TlTaO4 [P2/c]; DFT-r2SCAN; speed of sound (shear waves, polycrystal): 2.369 km s⁻¹; θD from elastic constants: 337.9 K